{"compound": "Pt2 Ta1 (110)", "space_group": "Immm", "system": "slab thickness = 11.4 Å", "method": "PET-MAD-S 1.6 (machine-learned potential)", "surface energy [J/m2]": 1.9}
{"compound": "La2 O6 Sn1 Zn1 (0001)", "space_group": "R-3", "system": "outermost layer half a layer of Zn, subsurface LaO3", "method": "r2SCAN meta-GGA", "surface energy [J/m2]": 1.0}
{"compound": "Mg3 O4 Zn1 (201)", "space_group": "Cmmm", "system": "outermost layer Mg3 O4 Zn1, subsurface Mg3 O4 Zn1", "method": "r2SCAN meta-GGA", "surface energy [J/m2]": 1.0}
{"compound": "Ge1 Mn1 Sc1 (001)", "space_group": "P4/nmm", "system": "slab thickness = 13.4 Å", "method": "DFT-LDA", "remark": "doubtful: it includes the strain energy of another functional's geometry", "surface energy [J/m2]": 1.1}